Computed values

MnO$_4$Pd in C2/m
functional: r2SCAN+U+rVV10
highest phonon frequency: 658 cm-1
highest longitudinal phonon frequency at gamma: 658 cm-1
mean phonon frequency: 430 cm-1
Debye temperature of the mean phonon frequency: 826 K
widest phonon gap: 7 cm-1
zero point energy: 80.0 meV/atom

BaInTaO5, (110) film, about 11 Å thick (on the ordered crystal's own axes), with Pb for the outermost Ba
functional: DFT (PBEsol)
electron affinity: 3.63 eV